Calculated properties

Task: estimate the HSE06 hybrid DFT result for NiAs-type IrSn (P63/mmc, #194).
Answer: cell volume (4 atoms) 76.84 Å³

Q: What does GGA-PBEsol give for Sn3C2Ge (I-4m2, #119)?
A: The cell volume (12 atoms) is 233.9 Å³.

Q: What does r²SCAN+U give for NaTi2VO6 (C2/m, #12)?
A: The cell volume (Z = 4) is 455.6 Å³.

Q: What does r2SCAN meta-GGA give for Ti2PH2 (P-3m1, #164)?
A: The cell volume is 52.95 Å³ and the number of atoms in the cell is 5.

Task: estimate the r2SCAN meta-GGA result for Zr7C2 (P-3m1, #164).
Answer: cell volume (54 atoms) 1051 Å³

Task: estimate the HSE06 hybrid DFT result for LaRhP (I41md).
Answer: cell volume (Z = 4) 243.3 Å³

Task: estimate the PBE+D3(BJ) result for zinc-blende AlAs (F-43m).
Answer: cell volume (Z = 4) 182.7 Å³

Q: What does r2SCAN meta-GGA give for Ni7Rh3 (C2/m, #12)?
A: The cell volume is 234.4 Å³ and the number of formula units Z is 2.

Q: What does r2SCAN meta-GGA give for Nb8V2W (C2/m)?
A: The cell volume is 377.1 Å³ and the number of atoms in the cell is 22.

Task: estimate the MACE-MPA-0 (machine-learned potential) result for GaAlAs2 (Ima2, #46).
Answer: cell volume 753.2 Å³, number of formula units Z 8 and volume per atom 23.54 Å³

Q: What does GGA-PBEsol give for Ti3Ag2Al (P4/mmm, #123)?
A: The cell volume (6 atoms) is 96.72 Å³.

Q: What does HSE12 give for Cd4Se3Te (Cmmm)?
A: The cell volume is 387.3 Å³, the number of formula units Z is 2 and the volume per atom is 24.21 Å³.